DFT results

Q: What does r2SCAN give for CsBiUO6 (Imma)?
A: The density of states effective mass for electrons is 1.7 m_e, the N_c at room temperature is 5.7e+19 cm^-3, the CB1–CB2 separation is 0.66 eV, the hole effective mass is 1.5 m_e, the hole DOS effective mass is 1.5 m_e and the effective density of states for holes at room temperature is 4.7e+19 cm^-3.

Task: estimate the r2SCAN+U result for rhombohedral La7Mo7O30 (R-3).
Answer: density of states effective mass for electrons 1.3 m_e, N_c at room temperature 3.6e+19 cm^-3, gap to the next-higher conduction band in the same spin channel 0.11 eV, exchange splitting between the conduction band minima of the two spin channels 0.11 eV, hole effective mass 50 m_e and hole DOS effective mass 8.8 m_e

Task: estimate the r2SCAN+rVV10 result for monoclinic C11H15NO4 (P21).
Answer: density of states effective mass for electrons 8.2 m_e, N_c at room temperature 5.9e+20 cm^-3, CB1–CB2 separation 0.00 eV, hole effective mass 15 m_e, hole DOS effective mass 9.4 m_e and effective density of states for holes at room temperature 7.3e+20 cm^-3

Q: What does r2SCAN+U give for triclinic vanadium oxydifluoride (VOF2) (P1)?
A: The density of states effective mass for electrons is 5.4 m_e, the N_c at room temperature is 3.2e+20 cm^-3, the gap to the next-higher conduction band in the same spin channel is 0.03 eV, the exchange splitting between the conduction band minima of the two spin channels is 0.35 eV, the hole effective mass is 9.8 m_e and the hole DOS effective mass is 8.2 m_e.

Task: estimate the r2SCAN result for monoclinic BaPt(PO4)2 (C2/m).
Answer: density of states effective mass for electrons 4.9 m_e, N_c at room temperature 2.7e+20 cm^-3, CB1–CB2 separation 0.53 eV, hole effective mass 3.4 m_e, hole DOS effective mass 5.5 m_e and effective density of states for holes at room temperature 3.3e+20 cm^-3

Q: What does r2SCAN+rVV10 give for cubic Ca2AuBi (Fm-3m)?
A: The density of states effective mass for electrons is 0.57 m_e, the N_c at room temperature is 1.1e+19 cm^-3, the CB1–CB2 separation is 0.19 eV, the hole effective mass is 0.088 m_e, the hole DOS effective mass is 0.32 m_e and the effective density of states for holes at room temperature is 4.5e+18 cm^-3.

Q: What does r2SCAN+rVV10 give for HgZnBr4 (I41/a)?
A: The density of states effective mass for electrons is 0.31 m_e, the N_c at room temperature is 4.2e+18 cm^-3, the CB1–CB2 separation is 0.90 eV, the hole effective mass is 1.7 m_e, the hole DOS effective mass is 3.3 m_e and the effective density of states for holes at room temperature is 1.5e+20 cm^-3.

Task: estimate the r2SCAN result for tetragonal RbLi2Mg2F7 (I4/mmm).
Answer: density of states effective mass for electrons 0.56 m_e, N_c at room temperature 1e+19 cm^-3, CB1–CB2 separation 1.86 eV, hole effective mass 3.5 m_e, hole DOS effective mass 7.4 m_e and effective density of states for holes at room temperature 5e+20 cm^-3

Q: What does r2SCAN+rVV10 give for Sb2Se2S (R-3m)?
A: The density of states effective mass for electrons is 0.13 m_e, the N_c at room temperature is 1.1e+18 cm^-3, the CB1–CB2 separation is 0.80 eV, the hole effective mass is 0.19 m_e, the hole DOS effective mass is 0.17 m_e and the effective density of states for holes at room temperature is 1.8e+18 cm^-3.

Q: What does r2SCAN+rVV10 give for C15H8N2OS (P21)?
A: The density of states effective mass for electrons is 10 m_e, the N_c at room temperature is 8.4e+20 cm^-3, the CB1–CB2 separation is 0.00 eV, the hole effective mass is 2.7 m_e, the hole DOS effective mass is 3.2 m_e and the effective density of states for holes at room temperature is 1.5e+20 cm^-3.

Task: estimate the r2SCAN result for CuTiF6 (C2/c).
Answer: density of states effective mass for electrons 13 m_e, N_c at room temperature 1.2e+21 cm^-3, gap to the next-higher conduction band in the same spin channel 1.45 eV, hole effective mass 31 m_e, hole DOS effective mass 20 m_e and effective density of states for holes at room temperature 2.3e+21 cm^-3

Task: estimate the r2SCAN result for monoclinic LiBi2RuO6 (P21/c).
Answer: density of states effective mass for electrons 7.0 m_e, N_c at room temperature 4.6e+20 cm^-3, gap to the next-higher conduction band in the same spin channel 0.07 eV, hole effective mass 0.85 m_e, hole DOS effective mass 1.0 m_e and effective density of states for holes at room temperature 2.6e+19 cm^-3

Q: What does r2SCAN+rVV10 give for rhombohedral Na4Dy3ErSe8 (R-3m)?
A: The density of states effective mass for electrons is 1.1 m_e, the N_c at room temperature is 2.9e+19 cm^-3, the CB1–CB2 separation is 0.01 eV, the hole effective mass is 0.74 m_e, the hole DOS effective mass is 1.4 m_e and the effective density of states for holes at room temperature is 4.4e+19 cm^-3.

Q: What does r2SCAN give for cubic scandium oxide (Ia-3)?
A: The density of states effective mass for electrons is 1.1 m_e, the N_c at room temperature is 3.1e+19 cm^-3, the CB1–CB2 separation is 0.44 eV, the hole effective mass is 3.5 m_e, the hole DOS effective mass is 11 m_e and the effective density of states for holes at room temperature is 8.9e+20 cm^-3.

Q: What does r2SCAN+U give for monoclinic AlV3O6 (C2)?
A: The density of states effective mass for electrons is 6.1 m_e, the N_c at room temperature is 3.8e+20 cm^-3, the gap to the next-higher conduction band in the same spin channel is 0.54 eV, the exchange splitting between the conduction band minima of the two spin channels is 0.79 eV, the hole DOS effective mass is 14 m_e and the effective density of states for holes at room temperature is 1.3e+21 cm^-3.

Q: What does r2SCAN+rVV10 give for monoclinic CsTl2BS3 (P21/m)?
A: The density of states effective mass for electrons is 1.2 m_e, the N_c at room temperature is 3.1e+19 cm^-3, the CB1–CB2 separation is 0.26 eV, the hole effective mass is 1.6 m_e, the hole DOS effective mass is 3.3 m_e and the effective density of states for holes at room temperature is 1.5e+20 cm^-3.